DFT results

formula & space group & method & result \\
\hline
Ba2Bi2O2Te2S & C2/m & SevenNet-0 (machine-learned potential) & volume of the unit cell 524.7 Å³; number of atoms in the cell 18 \\
orthorhombic SnO & Pca2₁, no. 29 & r2SCAN+rVV10 & volume of the unit cell 152.2 Å³; number of atoms in the cell 8 \\
orthorhombic HgBrF & Pmmn, no. 59 & r2SCAN+D4 & volume of the unit cell (Z = 2) 143.3 Å³ \\
hexagonal GaSc₃N₄ & P-6m2, no. 187 & PET-OMAD-S (machine-learned potential) & volume of the unit cell 101.1 Å³; number of atoms in the cell 8 \\